First-principles data

- melt-quenched amorphous Zr18.18Al18.18O63.64, O-site N: HSE (remark: this method missed its lab check; a learned potential made the glass) standard deviation over sites of the vertical level above valence band (charge 0 to -1) 0.35 eV, standard deviation over sites of the vertical level above valence band (charge -1 to 0) 0.49 eV
- MoSe2 (0001)/As2Se3 (010): r²SCAN+rVV10 work of separation 0.29 J/m², shortest distance across 3.28 Å, interface dipole 0.00 eV
- Y4PdGa3 [Imm2]: GGA-PBEsol volume 22.8 Å³ per atom
- C10H16CdN6NiO2 [C2/c]: r²SCAN+rVV10 vibrational free energy (50 K) 206 meV/atom, vibrational free energy (100 K) 205 meV/atom, vibrational free energy (200 K) 198 meV/atom, vibrational free energy (298 K) 186 meV/atom, vibrational free energy (600 K) 131 meV/atom, vibrational free energy (1000 K) 21 meV/atom
- Ir5Cr2V [Immm]: r²SCAN with spin–orbit coupling magnetic anisotropy energy 0.13 meV per magnetic atom, spin magnetisation 0.08 T
- Bi4Al2Sr3 [C2/c], (110)-oriented surface, Bi termination above Al, from the bulk band edges: r²SCAN+rVV10 surface electron affinity 2.85 eV
- TaLa2NaS5O [P1]: GGA-PBEsol (remark: doubtful) mean electron effective mass 0.92 electron masses
- LiGaSe2O6 [I-42d], evaluated at temperature T = 300 K: r²SCAN lattice thermal conductivity 3.3 W/(m K), isotopically pure lattice thermal conductivity 3.3 W/(m K), lattice thermal conductivity in 100 nm grains 2.4 W/(m K), lattice thermal diffusivity 1.5 mm²/s, isochoric heat capacity 2.22 MJ/(m³ K), heat capacity weighted anharmonic linewidth percent of frequency 2.2
- melt-quenched amorphous Te33.33O66.67, Te-site Mo, avg. over sites: HSE (remark: this method failed its lab check; a learned potential made the glass) transition level above valence band (+2/+1) 2.27 eV, transition level below conduction band (+2/+1) 1.65 eV, transition level above valence band (+1/0) 2.28 eV, transition level below conduction band (+1/0) 1.64 eV, transition level above valence band (0/-1) 2.69 eV, transition level below conduction band (0/-1) 1.24 eV
- Ga3Pd [Pnma]: r²SCAN volume 16.6 Å³ per atom
- InRh4Sr2As3 [P-4m2]: r²SCAN field gradient Vzz (Sr) 2.27 ×10²¹ V/m², field gradient's asymmetry (Sr) 0.64, quadrupole coupling size (Sr) 16.8 MHz, highest NQR line (Sr) 2.70 MHz, field gradient Vzz (In) -9.59 ×10²¹ V/m², field gradient's asymmetry (In) 0.00
- Nb2CuCS2 [P3m1]: MN15-L density of states within about 0.2 eV of the Fermi level 0.246 states/eV per atom
- C26H20MnN10O4S2 [P-1]: r²SCAN+rVV10 quadrupole coupling size (S) 34.1 MHz, highest NQR line (S) 17.1 MHz
- MoSi2O6 [C2/c]: HSE sizes of the largest moments within atomic spheres (Mo) 1.06 μB
- Tl2NaRbCl8 [I-4]: r²SCAN+rVV10 formation energy -1.37 eV per atom
- Ag2CaP4O12 [P4/nbm]: r²SCAN hole mass (in the ab plane) 4.3 m_e, hole mass (along c) 2.5 m_e